First-principles data

monoclinic PtGa5 (space group P2_1/m)
functional: r2SCAN
mean net atomic charge of Pt from Bader analysis: -1.38 e
mean net atomic charge of Ga from Bader analysis: 0.28 e

tetragonal Zr2Fe2Ga (space group P4/mbm)
functional: r2SCAN
mean net atomic charge of Zr from Bader analysis: 1.33 e
mean net atomic charge of Fe from Bader analysis: -0.94 e
mean net atomic charge of Ga from Bader analysis: -0.79 e

tetragonal Ti3Mn2Co (space group P4/mmm)
functional: r2SCAN
mean net atomic charge of Ti from Bader analysis: 1.20 e
mean net atomic charge of Mn from Bader analysis: -1.14 e
mean net atomic charge of Co from Bader analysis: -1.30 e

Sr12Cu5In (space group Immm)
functional: r2SCAN
mean net atomic charge of Cu from Bader analysis: -1.62 e
mean net atomic charge of In from Bader analysis: -2.72 e

Mg4RhGa (space group C2/c)
functional: r2SCAN
mean net atomic charge of Mg from Bader analysis: 1.42 e
mean net atomic charge of Rh from Bader analysis: -3.00 e
mean net atomic charge of Ga from Bader analysis: -2.67 e

tetragonal Ca2AgFeO3Se (space group P4/nmm)
functional: r2SCAN
mean net atomic charge of Ag from Bader analysis: 0.26 e
mean net atomic charge of Ca from Bader analysis: 1.58 e
mean net atomic charge of Fe from Bader analysis: 1.72 e
mean net atomic charge of O from Bader analysis: -1.37 e
mean net atomic charge of Se from Bader analysis: -1.02 e

Rb2MgCdCl6 (space group R-3m)
functional: r2SCAN+rVV10
mean net atomic charge of Rb from Bader analysis: 0.89 e
mean net atomic charge of Mg from Bader analysis: 1.74 e
mean net atomic charge of Cd from Bader analysis: 1.22 e
mean net atomic charge of Cl from Bader analysis: -0.79 e

tetragonal TaNb5Mo4 (space group P4/mmm)
functional: r2SCAN
mean net atomic charge of Ta from Bader analysis: -0.07 e
mean net atomic charge of Nb from Bader analysis: 0.48 e
mean net atomic charge of Mo from Bader analysis: -0.58 e

hexagonal Sc2Co3Al (space group P6_3/mmc)
functional: r2SCAN
mean net atomic charge of Sc from Bader analysis: 1.47 e
mean net atomic charge of Co from Bader analysis: -1.18 e
mean net atomic charge of Al from Bader analysis: 0.60 e

orthorhombic BaHfTe3 (space group Pnma)
functional: r2SCAN+rVV10
mean net atomic charge of Ba from Bader analysis: 1.40 e
mean net atomic charge of Hf from Bader analysis: 1.86 e
mean net atomic charge of Te from Bader analysis: -1.09 e

orthorhombic Pd13Ag3 (space group Amm2)
functional: r2SCAN
mean net atomic charge of Pd from Bader analysis: -0.03 e
mean net atomic charge of Ag from Bader analysis: 0.15 e

cubic Y12Co6Te (space group Im-3)
functional: r2SCAN
mean net atomic charge of Co from Bader analysis: -1.91 e
mean net atomic charge of Te from Bader analysis: -1.72 e

MgRh6As4 (space group P-6m2)
functional: r2SCAN
mean net atomic charge of Mg from Bader analysis: 1.65 e
mean net atomic charge of Rh from Bader analysis: -0.23 e
mean net atomic charge of As from Bader analysis: -0.07 e

orthorhombic TiMn2Rh3 (space group Cmmm)
functional: r2SCAN
mean net atomic charge of Ti from Bader analysis: 1.54 e
mean net atomic charge of Mn from Bader analysis: 0.77 e
mean net atomic charge of Rh from Bader analysis: -1.03 e

monoclinic Rb2InP2S7 (space group C2/m)
functional: r2SCAN+rVV10
mean net atomic charge of Rb from Bader analysis: 0.85 e
mean net atomic charge of In from Bader analysis: 1.45 e
mean net atomic charge of P from Bader analysis: 1.50 e
mean net atomic charge of S from Bader analysis: -0.88 e

cubic ZrRuZn4 (space group F-43m)
functional: r2SCAN
mean net atomic charge of Zr from Bader analysis: 1.59 e
mean net atomic charge of Ru from Bader analysis: -0.84 e
mean net atomic charge of Zn from Bader analysis: -0.19 e

orthorhombic Tb2ReC2 (space group Pnma)
functional: r2SCAN
mean net atomic charge of Tb from Bader analysis: 1.60 e
mean net atomic charge of Re from Bader analysis: 0.11 e
mean net atomic charge of C from Bader analysis: -1.66 e

monoclinic Sc8Hf2Zr (space group C2/m)
functional: r2SCAN
mean net atomic charge of Sc from Bader analysis: 0.64 e
mean net atomic charge of Hf from Bader analysis: -1.99 e
mean net atomic charge of Zr from Bader analysis: -1.08 e

cubic ZrRu3C (space group Pm-3m)
functional: r2SCAN
mean net atomic charge of Zr from Bader analysis: 1.76 e
mean net atomic charge of Ru from Bader analysis: -0.24 e
mean net atomic charge of C from Bader analysis: -1.03 e

monoclinic Y4PtAsSe2 (space group P2/m)
functional: r2SCAN
mean net atomic charge of Y from Bader analysis: 1.79 e
mean net atomic charge of Pt from Bader analysis: -2.23 e
mean net atomic charge of As from Bader analysis: -1.92 e
mean net atomic charge of Se from Bader analysis: -1.51 e

tetragonal Mn9Au31 (space group P4/m)
functional: r2SCAN
mean net atomic charge of Mn from Bader analysis: 1.08 e
mean net atomic charge of Au from Bader analysis: -0.31 e

tetragonal MgAg6Ga (space group P4/mmm)
functional: r2SCAN
mean net atomic charge of Mg from Bader analysis: 1.57 e
mean net atomic charge of Ag from Bader analysis: -0.30 e
mean net atomic charge of Ga from Bader analysis: 0.24 e

monoclinic BaCoN3 (space group C2/m)
functional: r2SCAN
mean net atomic charge of Ba from Bader analysis: 1.51 e
mean net atomic charge of Co from Bader analysis: 0.72 e
mean net atomic charge of N from Bader analysis: -0.74 e

tetragonal Ba2AuZn4Ge3 (space group P-4m2)
functional: r2SCAN
mean net atomic charge of Ba from Bader analysis: 1.25 e
mean net atomic charge of Au from Bader analysis: -0.79 e
mean net atomic charge of Zn from Bader analysis: 0.15 e
mean net atomic charge of Ge from Bader analysis: -0.77 e

tetragonal Fe10GaAl5 (space group I422)
functional: r2SCAN
mean net atomic charge of Fe from Bader analysis: -0.60 e
mean net atomic charge of Ga from Bader analysis: -1.12 e
mean net atomic charge of Al from Bader analysis: 1.43 e

Hg3MoTe2F6 (space group C2/m)
functional: r2SCAN+U+rVV10
mean net atomic charge of Hg from Bader analysis: 0.45 e
mean net atomic charge of Mo from Bader analysis: 2.61 e
mean net atomic charge of Te from Bader analysis: 0.22 e
mean net atomic charge of F from Bader analysis: -0.74 e

triclinic C14H12O8S (space group P-1)
functional: r2SCAN+rVV10
mean net atomic charge of C from Bader analysis: 0.41 e
mean net atomic charge of H from Bader analysis: 0.09 e
mean net atomic charge of O from Bader analysis: -1.17 e
mean net atomic charge of S from Bader analysis: 2.52 e

Ca2CuWO6 (space group P21/c)
functional: r2SCAN+U
mean net atomic charge of Ca from Bader analysis: 1.61 e
mean net atomic charge of Cu from Bader analysis: 1.29 e
mean net atomic charge of W from Bader analysis: 3.16 e
mean net atomic charge of O from Bader analysis: -1.28 e

tetragonal Rb4KF5 (space group I4/m)
functional: r2SCAN
mean net atomic charge of Rb from Bader analysis: 0.88 e
mean net atomic charge of K from Bader analysis: 0.88 e
mean net atomic charge of F from Bader analysis: -0.88 e

monoclinic KCr5S8 (space group C2/m)
functional: r2SCAN
mean net atomic charge of K from Bader analysis: 0.86 e
mean net atomic charge of Cr from Bader analysis: 1.40 e
mean net atomic charge of S from Bader analysis: -0.98 e

hexagonal Dy3Co11B4 (space group P6/mmm)
functional: r2SCAN
mean net atomic charge of Dy from Bader analysis: 1.52 e
mean net atomic charge of Co from Bader analysis: -0.23 e
mean net atomic charge of B from Bader analysis: -0.50 e

Nb4C3S (space group P63/mmc)
functional: r2SCAN
mean net atomic charge of Nb from Bader analysis: 1.70 e
mean net atomic charge of C from Bader analysis: -1.85 e
mean net atomic charge of S from Bader analysis: -1.25 e